Computed values

formula & space group & theory & average Bader volume of Tl [Å^3] & average Bader volume of U [Å^3] & average Bader volume of Te [Å^3] \\
\hline
Te5Tl5U & P-1 & r²SCAN+rVV10 & 35.1 & 23.0 & 41.2 \\